Task: estimate the r²SCAN+U result for monoclinic Ca$_2$InMoO$_6$ (space group C2/m, monoclinic).
Answer: elastic stiffness constant C$_{44}$ 71.3 GPa, elastic stiffness constant C$_{55}$ 76.3 GPa, elastic stiffness constant C$_{66}$ 47.8 GPa, elastic stiffness constant C$_{15}$ 3.2 GPa, elastic stiffness constant C$_{25}$ -20.9 GPa and elastic stiffness constant C$_{35}$ -30.5 GPa